DFT results

* Li2ScAsSe4 [P2/m, #10]: DFT (r2SCAN) theoretical band gap 1.38 eV
* β-Sb2Te3 [C2/m]: hybrid DFT (HSE06) theoretical band gap 0.00 eV [observed: Sb2Te3 (rhombohedral, R-3m): band gap = 0.3 eV]
* C12H12BiCl3N2 [P-1, #2]: hybrid DFT (HSE06) theoretical band gap 4.31 eV
* La2S3 [Pnma]: HSE06+D3 theoretical band gap 1.61 eV [observed: La2S3 (phase not stated): band gap = 2.8 eV]
* TiSTe [P3m1, #156]: hybrid DFT (HSE06) theoretical band gap 0.00 eV
* C13H14Cl2N2Pb [P21/m, #11]: hybrid DFT (HSE06) theoretical band gap 4.05 eV
* RbGaBr6 [P1, #1]: evGW0@r2SCAN theoretical band gap 5.48 eV
* SiSe2 (silicon(IV) selenide) [Ibam, #72]: DFT (r2SCAN) theoretical band gap 2.31 eV [observed: SiSe2 (phase not stated): band gap = 2.4 eV]
* AlB5N3P3 [Amm2, #38]: hybrid DFT (HSE06) theoretical band gap 0.00 eV
* Cs4UBr7 [C2/m, #12]: hybrid DFT (HSE06) theoretical band gap 2.81 eV
* MnNiSeS [Pmm2, #25], -1% [010] uniaxial strain: PBEsol+DMFT theoretical band gap 0.00 eV
* Lu(OH)Se [P21/m, #11]: hybrid DFT (HSE06) theoretical band gap 3.15 eV
* La6P4TeSe [C2/m]: DFT-PBEsol (remark: doubtful: it relaxed to a cell whose proportions differ from the given one's by over 8%) theoretical band gap 0.00 eV
* CsYIn2I5Br [P1, #1]: hybrid DFT (HSE06) theoretical band gap 2.83 eV
* Rb2LiVS4 [Fddd, #70]: DFT-PBEsol theoretical band gap 1.53 eV
* Sr2PtZn3 [Fmmm]: DFT (r2SCAN) theoretical band gap 0.00 eV
* GaAlPAs [P3m1, #156], under biaxial strain of +3% in the (0001) plane, other dimensions fixed: LDA (VWN) theoretical band gap 0.61 eV
* Rb2KWO3F3 [Fmm2]: DFT (r2SCAN) theoretical band gap 3.67 eV
* BaCoO2Cl [Cmcm, #63]: hybrid DFT (HSE06) theoretical band gap 3.70 eV
* Na3Np4O12 [C2/c]: hybrid DFT (HSE06) theoretical band gap 2.80 eV
* ordered Hf0.5Zr0.5Pd [Pmmm, #47]: DFT (LDA) theoretical band gap 0.00 eV
* ScFeCo [Imma, #74]: DFT (r2SCAN) theoretical band gap 0.00 eV
* C4H10K2O12P4Zn2 [P-1, #2]: hybrid DFT (HSE06) theoretical band gap 6.72 eV
* Y2NO [R-3m]: hybrid DFT (HSE06) theoretical band gap 0.00 eV